DFT results

TlIn2AcI6 in R3 by r2SCAN+rVV10 → calculated band gap 2.78 eV